According to PBE, O9Pb3Ti2Zr [P4mm, #99] has a cell volume (Z = 1) of 216.7 Å³.
According to vdW-DF3-opt2, ILaSi [P-3m1, #164] has a cell volume (Z = 2) of 179.8 Å³.
At the SOGGA level, LaMg2Pt [Cmcm, #63] shows a unit cell volume (Z = 4) of 362.4 Å³ and a volume per atom of 22.65 Å³.
At the r2SCAN+U level, FeScTaO5 [Cc] shows a unit cell volume of 363.8 Å³ and a number of atoms in the cell of 32.
According to PBEsol, As2B2InN [P3m1, #156] has a unit cell volume of 166.1 Å³ and a number of atoms in the cell of 12.
At the PBE+U level, ilmenite CoO3Sn shows a volume of the unit cell (hexagonal axes, Z = 6) of 353.7 Å³.
At the r2SCAN+rVV10 level, GdPtY [Pnma, #62] shows a volume of the unit cell of 300.2 Å³ and a number of formula units Z of 4.
According to PBEsol, Co3Fe4Pd [I4_1/amd, #141] has a cell volume (Z = 4) of 371.6 Å³.
According to r2SCAN, Ca3MgO4 [Pm-3m, #221] has a conventional cell volume (8 atoms) of 102.9 Å³.
According to PBEsol, TiNi3Al2 [P4/mmm] has a volume of the unit cell (Z = 1) of 73.02 Å³.
At the PET-OMat-S (machine-learned potential) level, Al2CoMn [P4/mmm, #123] shows a conventional cell volume (Z = 1) of 48.63 Å³.
According to r2SCAN, GaSSc3 [Pnma, #62] has a cell volume of 397.4 Å³ and a number of formula units Z of 4.
According to r2SCAN, Ga8Mn4Sc [I4/mmm, #139] has a unit cell volume of 393.1 Å³ and a number of atoms in the cell of 26.
At the PBEsol level, Be4KLi2NaP2Sb2 [Cm, #8] shows a unit-cell volume of 437.1 Å³, a number of formula units Z of 2 and a volume per atom of 18.21 Å³.
At the PBEsol+U level, AuCuY2 [Fm-3m, #225] shows a volume of the unit cell of 341.0 Å³ and a number of atoms in the cell of 16.
According to r2SCAN, CaLaMgO6Ta [Pc, #7] has a unit cell volume (Z = 2) of 246.6 Å³.